Calculated properties

DyCu2Si2 (I4/mmm); DFT (r2SCAN); unit cell volume (Z = 2): 154.8 Å³
CaZnS2 (P63mc); DFT (r2SCAN); volume of the conventional unit cell (8 atoms): 176.1 Å³
monoclinic Al1 Ga1 O3 (No. 8); MACE-MPA-0 (machine-learned potential); unit-cell volume (Z = 4): 205.7 Å³
rhombohedral K1 Lu1 Te2 (No. 166); BEEF-vdW; unit-cell volume (hexagonal axes): 430.1 Å³; number of atoms in the cell: 12; volume per atom: 35.84 Å³
hexagonal As1 Ge1 La2 Ni2 (No. 187); DFT (r2SCAN); volume of the unit cell: 125.5 Å³; number of formula units Z: 1
zincblende tin carbide; DFT (r2SCAN); conventional cell volume (8 atoms): 128.9 Å³
trigonal platinum(IV) sulfide (No. 164); DFT (LDA); unit-cell volume (3 atoms): 49.76 Å³
monoclinic K1 Mo2 O8 V1 (No. 15); r²SCAN+U; unit-cell volume (Z = 4): 795.8 Å³; volume per atom: 16.58 Å³
trigonal LAO (No. 156); DFT-PBEsol; cell volume V (5 atoms): 64.98 Å³
monoclinic Cd4 Se5 Te1 Zn2 (No. 8); DFT (r2SCAN); volume of the conventional unit cell: 666.1 Å³; number of formula units Z: 2
cubic Al3 In1 N4 (No. 215); DFT-PBEsol; volume of the unit cell (8 atoms): 92.67 Å³
14H-silicon carbide; DFT-PBEsol; unit cell volume: 289.2 Å³; number of atoms in the cell: 28; volume per atom: 10.33 Å³